[r2SCAN+rVV10] triclinic RbIrH2Cl8 [#2]: magnetic moment = 0.0 μB per atom
[HSE06 + SOC] triclinic CaP3 [#2]: undoped conductivity over relaxation time (third, 300 K) = 0.0011 ×10¹⁸ per Ω m s, undoped conductivity over relaxation time (third, 600 K) = 0.084 ×10¹⁸ per Ω m s, undoped conductivity over relaxation time (third, 900 K) = 0.46 ×10¹⁸ per Ω m s
[HSE06] orthorhombic Cu(O2)F [#31]: sizes of the largest moments within atomic spheres (Cu) = 0.70 μB, sizes of the largest moments within atomic spheres (O) = 0.36 μB
[r²SCAN] rhombohedral CuZrNS [#166]: distance to the next valence band = 0.00 eV
[PBE0] beta-Si3N4 [#176], hydrogen–oxygen complex (H_i–O_N) (remark: the host may rearrange around O_N–H_i(-4); some electrons of O_N–H_i(-4) may be the host's own; O_N–H_i(-4) may not be converged; the host may rearrange around O_N(-3); some electrons of O_N(-3) may be the host's own): binding energy (positive if they attract) (O_N(-3) + H_i(-1) → O_N–H_i(-4)) = -0.63 eV
[r²SCAN] 2H-GaAs: band gap's slope at 300 K (by thermal expansion) = -0.11 meV/K, band gap's zero point shift (by thermal expansion) = -29 meV, band gap's shift at 300 K (by thermal expansion) = -43 meV
[r2SCAN+rVV10] Rb2PbZnCl6 [R-3]: distance to the next valence band = 0.88 eV
[r2SCAN+U shifted to the HSE06 gap] monoclinic Na2Cr(AsO4)(CO3) [#11]: onset of direct absorption at 1 per μm = 5.39 eV, theoretical onset above band gap = 0.35 eV, onset of direct absorption at 10 per μm = 6.03 eV, direct absorption at 589 nm = 0.00 per μm, efficiency of an ideal solar cell 0.5 μm thick by direct absorption = 0.0 %
[r2SCAN+U] monoclinic CrV2O5 [#9]: hole mass (along b) = 6.0 m_e, hole mass (at 2° from a) = 7.3 m_e, hole mass (at 2° from the normal to the ab plane) = 12 m_e
[r2SCAN+rVV10] SrAu2Sb2 [P4/nmm]: mean interband ε2 from 800 to 2500 nm = 18
[r²SCAN] tetragonal Mg2Pd2Bi [#127]: mean Bader charge (Mg) = 1.58 e, mean Bader charge (Pd) = -1.44 e, mean Bader charge (Bi) = -0.29 e
[r²SCAN] WP2/AlN(0001) contact: interface energy = 2.25 J/m²
[RS-DDH] MnNb2O6 [C2/m]: theoretical band gap = 3.7 eV
[HSE06] zircon-type SmVO4 (remark: 4f levels left out): theoretical least direct gap = 4.51 eV
[DD-RSH-CAM] triclinic BaAl2(P2O7)2 [#2], oxygen interstitial (O_i): transition level above valence band (-1/-2) = 4.77 eV, transition level below conduction band (-1/-2) = 5.51 eV
[r2SCAN+rVV10] tetragonal TlPa2S5 [#140]: mean Bader basin volume (Tl) = 27.8 Å³, mean Bader basin volume (Pa) = 18.3 Å³, mean Bader basin volume (S) = 25.5 Å³
[HSE06] beta-BeO: theoretical band gap = 9.1 eV; vs lab value: BeO (P63mc): band gap = 10.6 eV
[r²SCAN] orthorhombic Y3GeS2 [#71]: elastic constant (C44) = 42.6 GPa, elastic constant (C55) = 84.7 GPa, elastic constant (C66) = 45.9 GPa
[r²SCAN] hexagonal LiCaPb [#187]: superconducting temperature at other mu star (0.10) = 0.00 K, superconducting temperature at other mu star (0.16) = 0.00 K
[r2SCAN with HSE06 band edges] A-type Y2O3 [#164], yttrium interstitial (Y_i): transition level above valence band (+3/+2) = 4.32 eV, transition level below conduction band (+3/+2) = 1.43 eV, transition level above valence band (+2/+1) = 4.47 eV, transition level below conduction band (+2/+1) = 1.28 eV, transition level above valence band (+1/0) = 5.03 eV, transition level below conduction band (+1/0) = 0.72 eV
[r²SCAN] tetragonal VCo5Ga2 [#139]: resistivity times mean free path along worst axis = 30.2 ×10⁻¹⁶ Ω m², spin polarisation of current = 45 %
[r²SCAN] Ru2TaIn [Fm-3m]: formation energy = -0.4 eV per atom
[r²SCAN] orthorhombic Zr2Mo6N3 [#51]: volume = 13 Å³ per atom
[LDA] tetragonal NaLiWO4 [#82]: theoretical band gap = 4.8 eV